Simulation summary

DFT (r2SCAN) run on ZnGa2SnN4 [Pna21] finished: bulk modulus = 174 GPa
r2SCAN+rVV10 run on InGaSb2(100) [zincblende (110)] deposited on AlP(110) finished: ideal work of separation = 0.74 J m⁻², closest atomic contact across the interface = 2.33 Å, interfacial dipole energy = -0.52 eV
DFT (r2SCAN) run on Pd3Cu2Ga4 [C2/m] finished: width of the photon-energy range with hyperbolic dispersion = 0.00 eV, average interband ε₂ between 800 and 2500 nm = 48
r2SCAN+rVV10 with HSE06 band edges run on interface between NiAl(110) and BN(110) (zinc blende type) finished: Ec − EF at the interface = 3.09 eV
DFT (r2SCAN) run on ZrNiAl2 [Cmcm] finished: (ρλ)_max (worst transport axis) = 22.4 ×10⁻¹⁶ Ω m²
DFT (r2SCAN) run on CrPd6Sb [P4/mmm] finished: shear modulus of elasticity = 53.4 GPa, Young's modulus E = 145 GPa, Poisson coefficient = 0.35, mass per unit volume = 10.9 g/cm3, K = 165 GPa, universal elastic anisotropy index = 0.74
DFT (r2SCAN) run on LaSnSbO6 [P312] finished: formation energy relative to the convex hull = 0.0 meV atom⁻¹, E_coh = 5.33 eV per atom, mass per unit volume = 6.13 g/cm3, heat of formation with spin-orbit effects included = -2.345 eV per atom
DFT (r2SCAN) run on ScCuGe [P6_3mc] finished: imaginary part of the interband dielectric function at 3 eV = 13, imaginary part of the interband dielectric function at 5 eV = 12
r2SCAN+DMFT at 300 K with a fixed double counting run on HfMnB4 [Pbam], double counting: fixed, bands: r2scan, kelvin: 300 finished: DMFT magnetic-ion character of the band-edge states (lesser of the two edge values, 0 if there is no gap or a broad band defines it) = 0.00 %
DFT (r2SCAN) run on Ba2LaBiO6 [Fm-3m] finished: highest zero-field quadrupole resonance frequency of the O nuclei = 1.19 MHz
DFT (r2SCAN) run on Sc12Ni6Au [Im-3] finished: N(EF) = 0.92 per eV per atom
r2SCAN+rVV10 run on CaHgGa2Br8 [R-3] finished: formation energy relative to the convex hull = 45 meV atom⁻¹, E_coh = 2.89 eV per atom, mass per unit volume = 4.46 g/cm3, heat of formation with spin-orbit effects included = -1.140 eV per atom
hybrid DFT (HSE06) run on lanthanum calcium oxyborate [Cm], calcium vacancy defect (Vac_Ca), Wyckoff site 4b, x = 0.13, y = 0.32, z = 0.34 finished: (−2/−1) charge transition level above the VBM = 1.22 eV, (−2/−1) charge transition level below the CBM = 4.84 eV
r2SCAN+rVV10 run on BaSeS3 [Pnma] finished: shear modulus of elasticity = 18.8 GPa, Young's modulus E = 47.3 GPa, Poisson coefficient = 0.25, mass per unit volume = 3.94 g/cm3, K = 30.1 GPa, universal elastic anisotropy index = 0.75
r2SCAN+rVV10 run on amorphous GeSb2Te4 (remark: a learned potential made the glass) finished: dens. = 5.80 g/cm3
r2SCAN+U run on KBaCoF6 [F-43m] finished: formation energy per atom = -3.1 eV per atom
PET-OMat-S (machine-learned potential) run on Y2Au3AgGa4 [P-4m2], neutral gold on the yttrium site (Au_Y), 30-atom supercell, elemental reference states finished: energy of formation = 2.9 eV
DFT (r2SCAN) run on V2Co3B2 [Cmmm] finished: 400–700 nm absorption cross section per volume of a sphere in water in the small-particle limit = 11 μm²/μm³, 700–1350 nm absorption cross section per volume of a sphere in water in the small-particle limit = 4.2 μm²/μm³
hybrid DFT (HSE06) run on Ba4Pd4Te3Se [Imm2] finished: calculated band gap = 0.6 eV
r2SCAN+U run on K2CoF6 [Fm-3m] finished: Co magnetic moment = 0.91 μB
DFT (r2SCAN) run on MgIn8 [I4/mmm] finished: hyperbolic window width ΔE = 0.00 eV, CIE 1976 a,b chroma = 0.0, CIE 1976 lightness (L*) = 96, a* value = 0.00, b* = 0.0, minimum plasma frequency over polarization directions = 7.90 eV
DFT (r2SCAN) run on KNbO3 [P4mm] finished: mean Bader effective charge QB of K = 0.84 e, mean Bader effective charge QB of Nb = 2.86 e, mean Bader effective charge QB of O = -1.23 e
DFT (r2SCAN) run on La4CoAl [F-43m] finished: number of interstitial electrons per formula unit = 0.02
DFT (r2SCAN) run on BiMgVO5 [P2_1/c] finished: Mg NQCC (absolute value) = 3.54 MHz, highest zero-field quadrupole resonance frequency of the Mg nuclei = 0.991 MHz, electric field gradient Vzz at V = 2.37 ×10²¹ V/m², EFG asymmetry parameter η at the V site = 0.49, V NQCC (absolute value) = 2.97 MHz, highest zero-field quadrupole resonance frequency of the V nuclei = 0.621 MHz